Q: What does r2SCAN+rVV10 give for RhNb2S6 in C2/m?
A: The enthalpy of formation is -0.96 eV per atom.

Task: estimate the r²SCAN result for InAl3P2Sb2 in C2.
Answer: enthalpy of formation -0.42 eV per atom

Task: estimate the LDA result for AuFe4Hf in F-43m.
Answer: enthalpy of formation -0.26 eV per atom

Q: What does GGA-PBEsol give for PbRhSc3Y3Si in P-6?
A: The enthalpy of formation is -0.63 eV per atom.

Q: What does LDA give for PbCdPAs in R3m?
A: The enthalpy of formation is 0.11 eV per atom.

Q: What does r²SCAN give for TiNa2Sb2S6 in C2/m?
A: The enthalpy of formation is -0.96 eV per atom.

Q: What does SCAN+rVV10 give for La3P2 in R-3m (remark: doubtful: it includes the strain energy of another functional's geometry)?
A: The enthalpy of formation is -1.38 eV per atom.

Q: What does r2SCAN+rVV10 give for AgHg2RhF8 in P2/m?
A: The enthalpy of formation is -1.61 eV per atom.